Calculated properties

[LDA] Ba₂Rh in No. 164: unit cell volume = 108.6 Å³, number of formula units Z = 1
[GGA-PBEsol] AlB3PSb2As in Pm: unit cell volume (Z = 1) = 139.7 Å³
[GGA-PBEsol] Ti5Al2C3 in R-3m: unit cell volume (hexagonal axes) = 387.3 Å³, number of atoms in the cell = 30, volume per atom = 12.91 Å³
[vdW-DF2] MgSnO2 in P4mm: unit cell volume (Z = 1) = 79.09 Å³, volume per atom = 19.77 Å³
[MACE-MPA-0 (machine-learned potential)] bcc platinum: unit cell volume = 32.15 Å³, number of atoms in the cell = 2
[r²SCAN] BaIn₂Ge₆As₂ in No. 164: unit cell volume = 287.2 Å³, number of formula units Z = 1
[r²SCAN] Li3NbV2Co3Al3 in Imm2: unit cell volume = 291.9 Å³, number of formula units Z = 2, volume per atom = 12.16 Å³
[r²SCAN] Mg₂PdIn₈ in No. 123: unit cell volume = 258.4 Å³, number of atoms in the cell = 11, volume per atom = 23.49 Å³
[PBE+U] Eu₂Pd₂Ge in No. 43: unit cell volume (40 atoms) = 950.8 Å³
[r²SCAN] YRe₂B₂ in No. 70: unit cell volume (40 atoms) = 594.8 Å³
[GGA-PBEsol] Zr₃Ru₆SnGe₂ in No. 71: unit cell volume = 370.7 Å³, number of formula units Z = 2
[r²SCAN] KBa₃N in No. 194: unit cell volume = 516.5 Å³, number of atoms in the cell = 10
[r²SCAN] LiNi₃Fe₂O₈ in No. 8: unit cell volume = 273.8 Å³, number of formula units Z = 2
[r²SCAN] TiRhZn in No. 164: unit cell volume (Z = 2) = 86.52 Å³
[PET-OMat-S (machine-learned potential)] PuGe in No. 62 (remark: doubtful: it relaxed to a cell whose proportions differ from the given one's by over 8%): unit cell volume = 186.5 Å³, number of atoms in the cell = 8
[r²SCAN] ZnCu in No. 51: unit cell volume = 49.80 Å³, number of formula units Z = 2